UTl2CsBr6 in P21/c; r2SCAN+U; volume of the unit cell: 823.8 Å³; number of atoms in the cell: 20
Fe2ScY5O2 in Amm2; hybrid DFT (HSE06) (remark: doubtful: the cell isn't fully relaxed); unit-cell volume: 405.5 Å³; number of atoms in the cell: 20; volume per atom: 20.28 Å³
Pt3Ag3Y2P2 in Fmm2; TM; volume of the unit cell: 721.3 Å³; number of atoms in the cell: 40
NiVGe in P-6m2; PET-OMat-S (machine-learned potential); unit cell volume: 38.99 Å³; number of formula units Z: 1; volume per atom: 13.00 Å³
NiCoZr2Si4 in Pm; DFT (PBEsol); volume of the unit cell (Z = 1): 116.9 Å³
Na3SeF in Pm-3m; r2SCAN+D3(BJ); volume of the conventional unit cell: 87.81 Å³; number of atoms in the cell: 5; volume per atom: 17.56 Å³
Ge4S5O3 in P1; DFT (PBEsol); unit cell volume (12 atoms): 245.1 Å³
Ni2In3 in Immm; hybrid DFT (HSE06); unit cell volume: 182.0 Å³; number of formula units Z: 2
AgBC4P2N2 in Cmm2; r2SCAN+D3(BJ); cell volume V: 442.5 Å³; number of atoms in the cell: 20; volume per atom: 22.12 Å³
Bi2YNaO6 in R3; BLYP; cell volume V (hexagonal axes): 479.7 Å³; number of atoms in the cell: 30
Au3Al in Pm-3m; PET-OMat-S (machine-learned potential); unit cell volume: 69.06 Å³; number of formula units Z: 1; volume per atom: 17.26 Å³
Zr4AlAsN2 in P-6m2; hybrid DFT (HSE06); cell volume (Z = 1): 127.8 Å³